When the AlGe8As(10-11) surface [R3m] is calculated with r2SCAN+rVV10 (remark: may be polar), the surface formation energy is 1.22 J m⁻².

We ran r2SCAN on MnFe3Si8 [P4/mmm] and found that its average QTAIM charge of Mn is -0.15 e, its average QTAIM charge of Fe is -0.54 e and its average QTAIM charge of Si is 0.22 e.

We ran r2SCAN+rVV10 on Rb3DySc2Se6 [C2/m] and found that its shortest Sc–Se bond length is 2.75 Å, its shortest Dy–Se bond length is 2.85 Å and its shortest Rb–Se bond length is 3.33 Å.

We ran r2SCAN on Ti3Ni2Pt2As4 [Pm] and found that its average QTAIM charge of Ti is 1.48 e, its average QTAIM charge of Ni is -0.17 e, its average QTAIM charge of Pt is -0.82 e and its average QTAIM charge of As is -0.62 e.

We ran r2SCAN on IrMoO6 [P21/c] and found that its volume scaling exponent of the magnetic moment is -1.55 and its hydrostatic bulk modulus is 37.2 GPa.

We ran r2SCAN on Ag2CoSn3Se8 [R-3m] and found that its density of states at the Fermi energy including spin-orbit interaction is 0.20 per eV per atom.

We ran r2SCAN on Mg2IrAg [P4/mmm] and found that its free-carrier plasma frequency is 6.26 eV, its Fermi velocity vF (rms) is 9.10 ×10⁵ m/s, its product of electrical resistivity ρ and carrier mean free path λ is 11.7 ×10⁻¹⁶ Ω m², its minimum plasma frequency is 3.70 eV, its maximum Drude plasma frequency is 7.21 eV and its figure of merit ρλ along the optimal transport axis is 8.93 ×10⁻¹⁶ Ω m².

When 193Ir Mössbauer spectroscopy of Ta6Rh5Ir [Immm] is calculated with r2SCAN, the Ir isomer shift relative to Ir metal is 1.24 mm/s.

When VMo2S4 [C2/c] is calculated with r2SCAN shifted to the HSE06 gap, the principal index of refraction at λ = 589 nm with vibration direction 7° from c is 4.01, the principal refractive index at 589 nm (axis close to the bc-plane normal) is 4.39 and the refractive index along the b axis at 589 nm is 4.56.

We ran PBEsol+D3(BJ) on ZnHg5Te6 [I222] and found that its near-Fermi-level density of states (DOS, window half-width ≈ 0.4 eV) is 0.091 states/eV per atom.

When Li2ZrI6 [R-3] is calculated with r2SCAN+rVV10, the energy above hull (E_hull) is 0.0 meV atom⁻¹, the cohesive energy (E_coh) is 3.21 eV/atom, the ρ is 4.71 g/cm³ and the heat of formation with spin-orbit effects included is -1.202 eV/atom.

When TiV2Cl6 [C2/m] is calculated with r2SCAN+U+rVV10, the energy above hull (E_hull) is 1 meV atom⁻¹ and the ρ is 3.04 g/cm³.

We ran LDA on a P-for-Ge substitution (PGe) (site 4 of 4) in SnGe [Cm] (1 in 16) and found that its near-Fermi-level density of states (DOS, window half-width ≈ 0.4 eV) is 0.194 states/eV per atom.

When chalcopyrite CuBSe2 (+3% uniaxial strain along [110]) is calculated with r2SCAN (remark: without LO-TO splitting), the highest optical phonon frequency at Γ is 583 cm-1.

We ran r2SCAN with HSE06's shift on amorphous tin-germanium-tellurium (8 at.% Sn, 6 at.% Ge and 86 at.% Te) (remark: a learned potential made the glass) and found that its real part of the refractive index at 1550 nm is 5.040.

We ran r2SCAN+rVV10 on SrVZnF6 [P312] and found that its largest atomic spin magnetic moment is 2.432 μB.